First-principles data

With PBEsol+DMFT, we obtain for tetragonal Ta4V2MnFe [#123] a Sommerfeld constant of 16.904 mJ/(mol K²).